Compound & Space group & System & measured & Functional & Remark & Result \\
\hline
Mg1 Pd8 Y3 & R3m & - & - & r2SCAN & - & wavelength of the reflectance dip 740 nm; R$_{min}$ at the reflectivity dip 54 % \\
F8 Zn2 Zr1(1 0 0) & C2/m & 9.4 Å thick film & - & r2SCAN & - & theoretical minimum direct band gap 5.656 eV \\
a-Ti$_{0.61}$Si$_{0.39}$O$_x$ & - & - & - & r2SCAN+rVV10 & a learned potential made the glass & harmonic c$_V$ at 100 K 0.256 J/(g K); harmonic c$_V$ at 150 K 0.403 J/(g K); harmonic c$_V$ at 200 K 0.523 J/(g K); harmonic c$_V$ at 250 K 0.618 J/(g K); harmonic c$_V$ at room temperature 0.694 J/(g K); harmonic c$_V$ at 400 K 0.800 J/(g K) \\
Ca2 Pd4 Sn3 & Cmce & - & - & r2SCAN & - & average Bader volume per Ca atom 14.1 Å³; average Bader volume per Pd atom 22.6 Å³; average Bader volume per Sn atom 22.6 Å³ \\
Ca1 Cu3 Ge3 O12 Si1 & R$\bar{3}$ & - & - & LDA+U & - & highest spin magnetic moment among all atomic sites 0.659 μ_B \\
2H-NbTe$_2$(0001) & - & - & - & r2SCAN+rVV10 & - & specific surface energy 0.21 J m⁻² \\
Rh2CoPtAl4 & R-3m & - & - & PBEsol & - & E$_{form}$ -0.91 eV atom⁻¹ \\
Br5 Nd1 Y1 & P2$_1$/m & - & - & r2SCAN+rVV10 & - & m$_h$* (∥ b) 1.9 m0; effective mass of holes in the c direction 42 m0 \\
HgTe & F-43m & - & band gap 0.0 eV (300 K) & r2SCAN+rVV10 & - & theoretical bandgap 0.00 eV \\
Rh3PdGa2 & Pmc21 & - & - & r2SCAN & - & avg. Bader charge (Rh) -0.35 e; avg. Bader charge (Pd) -0.29 e; avg. Bader charge (Ga) 0.67 e \\
Al7 In1 N8(0 0 1) & Cm & Al$_2$N-terminated, with N beneath, from the bulk band edges & - & r2SCAN & - & conduction band minimum below the vacuum level 2.49 eV \\
Cd2 Hg1 Mg2 Se1 Te4 & Cm & (010)-plane biaxial strain: -3% & - & LDA & - & theoretical minimum direct band gap 0.529 eV \\